TiF3 [C2/c]
functional: r2SCAN+U and HSE06
high-frequency dielectric constant: 2.36
ionic part of the relative permittivity: 4.26
refractive index: 1.54
birefringence Δn: 0.023
R (below E_g): 0.045
electronic part of the polarisability (α_el): 4.12 Å³ per formula unit

Cu2MnTiS4 [#121]
functional: r2SCAN and HSE06
high-frequency dielectric constant: 7.84
ionic part of the relative permittivity: 2.91
refractive index: 2.80
birefringence Δn: 0.137
R (below E_g): 0.224
electronic part of the polarisability (α_el): 25.6 Å³ per formula unit

monoclinic LiErO2
functional: r²SCAN
high-frequency dielectric constant: 3.47
ionic part of the relative permittivity: 9.63
refractive index: 1.86
birefringence Δn: 0.029
R (below E_g): 0.091
electronic part of the polarisability (α_el): 5.37 Å³ per formula unit

AgZnGaS3 [#8]
functional: r²SCAN
high-frequency dielectric constant: 6.04
ionic part of the relative permittivity: 2.99
refractive index: 2.46
birefringence Δn: 0.057
R (below E_g): 0.178
electronic part of the polarisability (α_el): 18.7 Å³ per formula unit

SrPdRhO6 [P312]
functional: HSE
high-frequency dielectric constant: 10.6
refractive index: 3.25
birefringence Δn: 1.475
R (below E_g): 0.281
electronic part of the polarisability (α_el): 22.6 Å³ per formula unit

BaSrCu2O4 [#38]
functional: HSE
high-frequency dielectric constant: 4.27
refractive index: 2.07
birefringence Δn: 0.469
R (below E_g): 0.121
electronic part of the polarisability (α_el): 15.4 Å³ per formula unit

Rb2TcF6 [#164]
functional: HSE
high-frequency dielectric constant: 2.24
refractive index: 1.50
birefringence Δn: 0.025
R (below E_g): 0.040
electronic part of the polarisability (α_el): 10.3 Å³ per formula unit

Ge2TeS [#11]
functional: r²SCAN
high-frequency dielectric constant: 23.5
refractive index: 4.85
birefringence Δn: 1.950
R (below E_g): 0.433
electronic part of the polarisability (α_el): 21.3 Å³ per formula unit
maximum polar-mode LO frequency ω_LO: 301 1/cm